Simulation summary

MgTa6C3S6 in C2/m by r2SCAN → states at Fermi level with spin-orbit coupling 0.22 per eV per atom, cohesive energy with spin-orbit coupling 6.57 eV/atom
tetragonal SrMgAgSn2 in I-4m2, no. 119 by r2SCAN → states at Fermi level with spin-orbit coupling 0.22 per eV per atom
Sr2Pt3CuSn4 in P-4m2 by r2SCAN → states at Fermi level with spin-orbit coupling 0.42 per eV per atom
tetragonal Ta4Nb3Cr in P4/mmm, no. 123 by r2SCAN → states at Fermi level with spin-orbit coupling 1.20 per eV per atom, cohesive energy with spin-orbit coupling 6.52 eV/atom
monoclinic Hg3PaS2Cl6 in C2/m, no. 12 by r2SCAN+rVV10 → states at Fermi level with spin-orbit coupling 0.27 per eV per atom
tetragonal TiNbGe2Sb2 in P4mm, no. 99 by r2SCAN → states at Fermi level with spin-orbit coupling 0.33 per eV per atom
hexagonal Ti2SnN in P63/mmc, no. 194 by r2SCAN → states at Fermi level with spin-orbit coupling 0.71 per eV per atom
Pr2Re3B6 in C2/c by r2SCAN → states at Fermi level with spin-orbit coupling 0.39 per eV per atom
monoclinic Hf4Zr2In3N3 in C2/c, no. 15 by r2SCAN → states at Fermi level with spin-orbit coupling 0.35 per eV per atom
tetragonal Ta3WMo2 in P4/mmm, no. 123 by r2SCAN → states at Fermi level with spin-orbit coupling 0.66 per eV per atom
orthorhombic MoInSn in Fddd, no. 70 by r2SCAN → states at Fermi level with spin-orbit coupling 0.49 per eV per atom
cubic Ta6Ni16Ge7 in Fm-3m, no. 225 by r2SCAN → states at Fermi level with spin-orbit coupling 0.63 per eV per atom
SrAu2InGa in I-4m2 by r2SCAN → states at Fermi level with spin-orbit coupling 0.48 per eV per atom
NiRh4Pt7 in P-3m1 by r2SCAN → states at Fermi level with spin-orbit coupling 1.41 per eV per atom, cohesive energy with spin-orbit coupling 5.15 eV/atom
hexagonal ScHfPt4Al2 in P-6m2, no. 187 by r2SCAN → states at Fermi level with spin-orbit coupling 0.55 per eV per atom, cohesive energy with spin-orbit coupling 5.95 eV/atom
tetragonal Hf2FeNi in P4/mmm, no. 123 by r2SCAN → states at Fermi level with spin-orbit coupling 0.66 per eV per atom, cohesive energy with spin-orbit coupling 5.59 eV/atom